DFT results

With r²SCAN with HSE06 band edges, we obtain for a Li(i) center in alpha-Al2O3 (R-3c) (at the allowed chemical potentials that minimize its formation energy) a formation energy for E_F in the middle of the band gap of 1.24 eV. With MACE-MPA-0 (machine-learned potential), we obtain for orthorhombic Y2NiZn3 (Pmm2) a G_VRH of 26.87 GPa, an aggregate Young's modulus Y (VRH) of 70.23 GPa, an isotropic Poisson ratio (VRH) of 0.307, a longitudinal wave velocity of the polycrystalline aggregate of 3.993 km/s, a transverse acoustic velocity v_T in polycrystalline form of 2.108 km/s and a Debye characteristic temperature from elastic data of 259.4 K. Calculations on triclinic C11H19ClNNbOSi (P-1) with r²SCAN+rVV10 yield a m_h* (2° from b) of 3.5 m₀ and a hole mass m_h at 6 degrees from [10−1] of 14 m₀. Calculations on 15R-SiC (600 K) with r2SCAN yield a κ_ph ∥ a of 150 W/mK, a lattice thermal conductivity κ_l in the b direction of 150 W/mK and a κ_ph ∥ c of 120 W/mK. Calculations on orthorhombic MgAg3Sn (Cmcm) with r2SCAN yield a shear elastic modulus of 20.2 GPa, an E of 55.8 GPa, a Poisson's ratio of 0.38, a ρ of 8.19 g/cm³, a bulk modulus (K) of 78.0 GPa and an elastic anisotropy index Aᵁ of 2.5. With r²SCAN with HSE06 band edges, we obtain for a P(As) center in monoclinic AuGeAs (C2) (at the allowed chemical potentials that minimize its formation energy) a formation energy for E_F in the middle of the band gap of 0.20 eV. Calculations on tetragonal ScRuIn (I4mm) with r2SCAN yield a formation energy relative to the convex hull of 0.0 meV/atom, an E_coh of 4.75 eV per atom and a ρ of 7.99 g/cm³. With revPBE+D3, we obtain for cubic Laves phase ScAl2 an E_f of -0.51 eV per atom. Experiment gives it a formation enthalpy of -141.6 kJ/mol (reaction calorimetry). With r²SCAN+D3(BJ)-ATM, we obtain for tetragonal Rb2KTeH (P4/mmm) (+3% uniaxial deformation along [100]) a lowest zone-centre optic mode frequency (negative when imaginary) of 35.78 1/cm, an average ε_∞ of 3.579 and an isotropically averaged refractive index n(λ → ∞) of 1.892. Calculations on orthorhombic Ti3SnN (Cmcm) with PBEsol yield an E_f of -1.12 eV per atom. Calculations on orthorhombic RbBeF3 (P212121) with r²SCAN shifted to the HSE06 gap yield a n_a(589 nm) of 1.36, a refractive index along the b axis at 589 nm of 1.36 and a refractive index at 589 nm for light polarized along c of 1.37. In experiments on RbBeF3 (phase not stated), the refractive index is 1.338 (at 589 nm). With MACE-MPA-0+D3(BJ) (machine-learned potential), we obtain for rhombohedral HfOHI (R-3m) a C44 of 10.20 GPa and an isotropic Poisson ratio (VRH) of 0.270. With r²SCAN+U, we obtain for tetragonal Sr3GaWO7 (I4mm) an E_f of -2.77 eV per atom. With HSE06, we obtain for rhombohedral Ba4Ir3NbO12 (R-3m) a computed band-gap energy of 1.20 eV. Calculations on rhombohedral Li3PuCl8 (R-3m) with r²SCAN+rVV10 yield an average volume per atom of 23.2 Å3/atom. Calculations on Cu3PSe2S2 (Pmn21) with r²SCAN+rVV10 yield a shear elastic modulus of 34 GPa and an E of 90 GPa.